First-principles data

Q: What does TPSSh give for rhombohedral KRb₂YI₆ (R3̄, no. 148)?
A: The unit cell volume (hexagonal axes, Z = 3) is 1548 Å³.

Q: What does DFT-r2SCAN give for rhombohedral Lu₂Zn₁₇ (R3̄m, no. 166)?
A: The unit cell volume (hexagonal axes, Z = 3) is 863.5 Å³.

Q: What does rev-vdW-DF2 give for rhombohedral GaBiS (R3̄m, no. 166)?
A: The unit cell volume (hexagonal axes, Z = 6) is 437.2 Å³ and the volume per atom is 24.29 Å³.

Task: estimate the PET-OMat-S (machine-learned potential) result for cubic LuNiZnIn (F4̄3m, no. 216).
Answer: unit cell volume (16 atoms) 281.9 Å³

Task: estimate the PBEsol+D3(BJ) result for tetragonal BaGeP₂ (I4̄2d, no. 122).
Answer: unit cell volume (16 atoms) 390.9 Å³

Task: estimate the r2SCAN+U result for orthorhombic La₄NiO₈ (Cmmm, no. 65).
Answer: unit cell volume 358.5 Å³ and number of atoms in the cell 26

Task: estimate the DFT-HSE06 result for HfTi2C3 (P3m1).
Answer: unit cell volume (Z = 1) 83.71 Å³

Q: What does DFT-r2SCAN give for monoclinic Cd₂SiO₄ (C2/m, no. 12)?
A: The unit cell volume is 151.1 Å³ and the number of atoms in the cell is 14.

Q: What does DFT-PBE give for hexagonal YAlO3 (P63/mmc)?
A: The unit cell volume is 120.3 Å³ and the number of formula units Z is 2.

Q: What does DFT-r2SCAN give for hexagonal W₂Co₃P (P6₃/mmc, no. 194)?
A: The unit cell volume (12 atoms) is 139.1 Å³.

Q: What does OFR2 give for HfMo3 (P4/mmm)?
A: The unit cell volume is 65.61 Å³ and the number of atoms in the cell is 4.

Task: estimate the DFT-PBEsol result for MnNi3O4 (P2/m).
Answer: unit cell volume 72.67 Å³ and number of atoms in the cell 8

Q: What does r2SCAN+U give for FeO (P42/mmc)?
A: The unit cell volume (4 atoms) is 48.72 Å³.

Q: What does HSE06+D3 give for orthorhombic (NH₄)₂HgCl₄ (Cmce, no. 64)?
A: The unit cell volume (Z = 4) is 904.2 Å³.

Q: What does DFT (LDA) give for rhombohedral MgAu₂PbSn₂ (R3m, no. 160)?
A: The unit cell volume (hexagonal axes, Z = 3) is 430.2 Å³ and the volume per atom is 23.90 Å³.

Task: estimate the DFT-r2SCAN result for tetragonal YPt₂Ag (I4/mmm, no. 139).
Answer: unit cell volume (Z = 2) 145.0 Å³

Q: What does r2SCAN+rVV10 give for Ba3ScTe2Se3 (P63/mcm)?
A: The unit cell volume (Z = 2) is 561.6 Å³ and the volume per atom is 31.20 Å³.

Task: estimate the BEEF-vdW result for antifluorite Mg₂C.
Answer: unit cell volume (12 atoms) 162.9 Å³ and volume per atom 13.58 Å³

Q: What does r2SCAN+rVV10 give for monoclinic TlMn₃AlO₈ (Cm, no. 8)?
A: The unit cell volume is 270.7 Å³ and the number of atoms in the cell is 26.

Q: What does PET-OMat-S+D3(BJ) (machine-learned potential) give for Cs2SeCl2Br4 (I4/mmm)?
A: The unit cell volume is 607.1 Å³, the number of formula units Z is 2 and the volume per atom is 33.73 Å³.

Q: What does DFT-PBE give for orthorhombic MgPdAs (Pnma, no. 62)?
A: The unit cell volume (Z = 4) is 212.0 Å³.

Task: estimate the r2SCAN+rVV10 result for hexagonal VSi₂.
Answer: unit cell volume 112.1 Å³ and number of formula units Z 3

Task: estimate the GFN1-xTB (tight binding) result for orthorhombic In₄AlP₅ (Imm2, no. 44).
Answer: unit cell volume 506.3 Å³ and number of formula units Z 2

Task: estimate the r2SCAN+rVV10 result for hexagonal SiC (P6̄m2, no. 187).
Answer: unit cell volume 55.85 Å³, number of formula units Z 2 and volume per atom 13.96 Å³

Task: estimate the DFT-HSE06 result for Pb2SeS3 (Cmmm).
Answer: unit cell volume 589.2 Å³ and number of formula units Z 4

Q: What does DFT-r2SCAN give for tetragonal In₂AsAl₂P₅ (I4̄m2, no. 119)?
A: The unit cell volume is 454.5 Å³ and the number of formula units Z is 2.

Q: What does DFT-PBE give for rhombohedral Ru₃Cu₃Al₂ (R3̄m, no. 166)?
A: The unit cell volume (hexagonal axes, Z = 3) is 323.5 Å³.

Task: estimate the PET-OMat-S (machine-learned potential) result for rhombohedral AuBr₃ (R3̄m, no. 166).
Answer: unit cell volume (hexagonal axes, 12 atoms) 382.4 Å³

Task: estimate the PET-OMat-S (machine-learned potential) result for GeSb2Te4 (I-4m2).
Answer: unit cell volume 454.3 Å³ and number of formula units Z 2

Task: estimate the MS1 result for hexagonal NbAuMg (P6₃/mmc, no. 194).
Answer: unit cell volume 103.8 Å³ and number of atoms in the cell 6

Q: What does HSE12s give for tetragonal TiPtAg (I4mm, no. 107)?
A: The unit cell volume is 96.44 Å³ and the number of atoms in the cell is 6.

Task: estimate the r2SCAN+rVV10 result for orthorhombic MoTeSe (Pnma, no. 62).
Answer: unit cell volume 282.0 Å³ and number of formula units Z 4